Compound	Symmetry	System	Functional	Remark	Average electron effective mass [m₀]
CH4N2Te	P21212, No. 18	at 0.5 GPa	DFT (LDA)	-	1.34
Cu3AlIn2Se6 (copper aluminum indium selenide)	C2, No. 5	-	HSE06+D3(BJ)	-	0.17
FeO6PdSb	P-31c, No. 163	-	r2SCAN+U	-	3.20
SrAg2Se2 (strontium silver selenide)	R-3m, No. 166	-	DFT-r2SCAN	-	0.09
MoO5P	P-1, No. 2	-	r2SCAN+U	-	1.90
2H-AgAlO2	-	+4.5% shear strain between [0001] and [11-20]	SOGGA11	-	0.51
CuOTeY	P4/nmm, No. 129	-	DFT-PBEsol	-	1.13
GaPTe2Se2	P1	-	DFT (LDA)	doubtful: it relaxed to a cell whose proportions differ from the given one's by over 8%	0.61
N5Si3Y	P212121, No. 19	-	DFT-r2SCAN	-	3.00
Ti3PoCl7	P3m1	-	r2SCAN+U+rVV10	-	5.20
Ag2AsNaSe4	I-4, No. 82	-	DFT-HSE06	-	0.19
Li2CaMgCl6 (lithium calcium magnesium chloride)	R3, No. 146	-	DFT-PBEsol	-	0.42